## Ba$_{2}$Au$_{3}$ZnSb$_{4}$ (P$\bar{4}$m2)
r2SCAN+rVV10 results
orbital-resolved DOS at E$_{F}$ for Ba 5d (eV⁻¹ per Ba atom): 0.12
orbital-resolved DOS at E$_{F}$ for Au 5d (eV⁻¹ per Au atom): 0.080
orbital-resolved DOS at E$_{F}$ for Zn 3d (eV⁻¹ per Zn atom): 0.005
orbital-resolved DOS at E$_{F}$ for Sb 5s (eV⁻¹ per Sb atom): 0.024
orbital-resolved DOS at E$_{F}$ for Sb 5p (eV⁻¹ per Sb atom): 0.30

## PrTeCl (P4/nmm), at 300 K
r2SCAN+rVV10 results
κ$_{lat}$ (a axis): 5.0 W/(m K)
phonon thermal conductivity along b: 5.0 W/(m K)
lattice thermal conductivity along the c axis: 3.8 W/(m K)

## RaAl$_{2}$S$_{4}$ (Cccm)
r2SCAN+rVV10 results
volume: 26.5 Å³ per atom

## Ba3Y2TcO9 (P-3m1)
r2SCAN meta-GGA results
net magnetic moment μ: 0.07 μ_B/atom